LaCu3Se3 (P-31m) by r²SCAN → unit-cell volume (14 atoms) 296.5 Å³
RuNaF6 (P312, #149) by LDA → unit cell volume (Z = 1) 104.0 Å³
IrRuSi (Pnma, #62) by r²SCAN → volume of the unit cell 158.8 Å³, number of atoms in the cell 12
Mg2BaSb2 (P-3m1, #164) by HSE06 → cell volume V (Z = 1) 162.2 Å³, volume per atom 32.44 Å³
cotunnite-type strontium hydride (Pnma, #62) by PBEsol → unit cell volume (Z = 4) 171.5 Å³
titanium monoselenide (Pnma, #62) by PBEsol → conventional cell volume (Z = 4) 134.8 Å³, volume per atom 16.85 Å³
SrCaN4 (P4/mmm) by r²SCAN → cell volume V 85.50 Å³, number of atoms in the cell 6
MgTa3 (P4/mmm, #123) by GAM → unit-cell volume (4 atoms) 74.20 Å³, volume per atom 18.55 Å³
Sr3Li4Si2N6 (C2/m, #12) by PBE0 → unit cell volume 363.3 Å³, number of formula units Z 2
rocksalt strontium selenide (Fm-3m, #225) by PET-OMat-S (machine-learned potential) → cell volume 250.6 Å³, number of formula units Z 4
BaPdAgSb2 (P4/nmm) by r2SCAN+rVV10 → volume of the unit cell 252.9 Å³, number of atoms in the cell 10
hexagonal diamond silicon (P6_3/mmc, #194) by PBEsol → volume of the conventional unit cell 80.43 Å³, number of atoms in the cell 4
Ag2ZnIn (Fmmm) by PBEsol → unit cell volume 276.7 Å³, number of formula units Z 4
zinc telluride (F-43m, #216) by MACE-MPA-0+D3(BJ) (machine-learned potential) → unit cell volume 229.1 Å³, number of atoms in the cell 8
TaPbF7 (P2_1/m, #11) by PBE0 → volume of the unit cell (Z = 2) 251.1 Å³
copper indium sulfide (R3m, #160) by r²SCAN → cell volume V (hexagonal axes) 254.8 Å³, number of formula units Z 3